Computed values

PET-MAD-S 1.6 (machine-learned potential) run on Li₄CuBr₅ (R3m), uniaxial strain ε = +1% along [112̄0] finished: volume = 24.3 Å³/atom